We ran HSE06, of the electrons alone, at long wavelengths on Bi2MgTiO6 (space group P21/c) and found that its birefringence is 0.066 and its index of refraction is 2.456.
When ZnTa2O6 (zinc tantalum oxide) (space group P42212) is calculated with r²SCANh, of the electrons alone, at long wavelengths, the birefringence is 0.044 and the index of refraction is 2.180.
We ran HSEsol, of the electrons alone, at long wavelengths on ordered chalcopyrite ZnSnP2 and found that its birefringence is 0.010 and its index of refraction is 3.120.
When Cu3SbS3 (space group P212121) is calculated with r²SCAN, of the electrons alone, at long wavelengths, the birefringence is 0.309 and the index of refraction is 3.116.
When Ca3WO6 (space group P21/c) is calculated with HSE06, of the electrons alone, at long wavelengths, the birefringence is 0.033 and the index of refraction is 1.948.
When TiNb3O6 (titanium niobium oxide) (space group R-3) is calculated with HSE06, of the electrons alone, at long wavelengths, the birefringence is 0.091 and the index of refraction is 2.716.
When KHI2 (space group Pnnm) is calculated with r²SCANh, of the electrons alone, at long wavelengths, the birefringence is 0.217 and the index of refraction is 1.663.
When Li2MgHfNb2W3O18 (space group P1) is calculated with r²SCAN, of the electrons alone, at long wavelengths, the birefringence is 0.069 and the index of refraction is 2.200.
We ran HSE06, on the structure from r²SCAN+U, of the electrons alone, at long wavelengths on Ca2VO3 (calcium vanadium oxide) (space group P-3m1) and found that its birefringence is 0.030 and its index of refraction is 2.008.
We ran B3LYP, of the electrons alone, at long wavelengths on GeO2 (space group C2/c) and found that its birefringence is 0.014 and its index of refraction is 1.696. As measured, GeO2 (hexagonal, P3121) has a size of the birefringence of 0.04. As measured, GeO2 (phase not stated) has a refractive index of 2.016 (at 589 nm, cation coordination 6, mean if anisotropic).
We ran r²SCAN, of the electrons alone, at long wavelengths on CaGeN2 (space group I-42d) and found that its birefringence is 0.071 and its index of refraction is 2.281.
When SrAl2O(BO3)2 (space group R32) is calculated with r²SCAN, of the electrons alone, at long wavelengths, the birefringence is 0.068 and the index of refraction is 1.538.